r²SCAN predicts that Y2PtZn16 (R3m) has a D(EF) with spin-orbit interaction of 0.32 per eV per atom and a SOC-corrected cohesive energy of 2.28 eV per atom.